Simulation summary

Task: estimate the r2SCAN+rVV10 result for Sr2Ca3Bi2Cu4O12 (I4/mmm).
Answer: energy above the convex hull 64 meV atom⁻¹, crystal binding energy relative to isolated atoms 4.82 eV atom⁻¹, DOS at EF 0.11 per eV per atom, unenhanced Sommerfeld coefficient γ 6.0 mJ/(mol K²), density 6.30 g cm⁻³ and formation enthalpy with spin-orbit coupling -1.912 eV atom⁻¹